Calculated properties

1. Si3C2Ge (space group Imm2): LAK density of states within about 0.2 eV of the Fermi level 0.122 states/eV per atom
2. LuAuPd4 (space group F-43m): DFT (r2SCAN) density of states within about 0.2 eV of the Fermi level 0.565 states/eV per atom, shear modulus (Hill average) 58.03 GPa, Young's modulus (Hill average) 154.8 GPa, elastic constant C11 220.1 GPa, elastic constant C12 122.1 GPa, elastic constant C44 64.97 GPa
3. 1T-CoTe$_{2}$: DFT (LDA) density of states within about 0.2 eV of the Fermi level 0.487 states/eV per atom
4. LuNi (010) surface (space group No. 62), 8.0 Å thick: DFT (r2SCAN) density of states within about 0.2 eV of the Fermi level 0.690 states/eV per atom
5. LaSc$_{2}$Si$_{3}$ (space group No. 123), lattice parameters set to LaSc$_{2}$Al$_{3}$ values: DFT-PBEsol density of states within about 0.2 eV of the Fermi level 0.969 states/eV per atom, Drude plasma energy (mean over directions) 3.833 eV, Drude plasma energy (in the basal plane) 4.091 eV, Drude plasma energy (along c) 3.258 eV, resistivity times mean free path, ρλ (mean over directions) 13.09 10⁻¹⁶ Ω m², resistivity times mean free path, ρλ (in the basal plane) 11.41 10⁻¹⁶ Ω m²
6. Mo2Sn3Sb (space group Fmm2): DFT (r2SCAN) density of states within about 0.2 eV of the Fermi level 0.461 states/eV per atom
7. PtCu$_{6}$Al (space group No. 187), lattice parameters set to PtCu$_{6}$In values: r²SCAN-L (remark: doubtful) density of states within about 0.2 eV of the Fermi level 0.356 states/eV per atom
8. Pd$_{2}$CuIn (100) surface (space group No. 139), 4.1 Å thick: vdW-DF3-opt1 (remark: doubtful) density of states within about 0.2 eV of the Fermi level 0.400 states/eV per atom
9. PdNiInSn (space group No. 99), -1.2% uniaxial deformation along [001]: SCAN density of states within about 0.2 eV of the Fermi level 0.370 states/eV per atom, mean Fermi velocity 6.686 10⁵ m/s
10. SnGe$_{3}$ (space group No. 166): DFT (r2SCAN) density of states within about 0.2 eV of the Fermi level 0.031 states/eV per atom
11. V$_{2}$WFe (110) surface (space group No. 225), 10.4 Å thick: DFT-PBEsol density of states within about 0.2 eV of the Fermi level 0.852 states/eV per atom, spin polarisation near the Fermi level -3.34 %, largest spin moment on one atom 1.408 μB
12. V$_{7}$Ag (space group No. 139): LDA (VWN) (remark: doubtful: the average over energy may be far from the value at the Fermi level itself, and can even change the other way) density of states within about 0.2 eV of the Fermi level 1.111 states/eV per atom